DFT results

TaCoNiGa (space group P4/nmm) | hybrid DFT (HSE06) (remark: doubtful: it includes the strain energy of another functional's geometry) | ΔE vs. F-43m order -215.0 meV atom⁻¹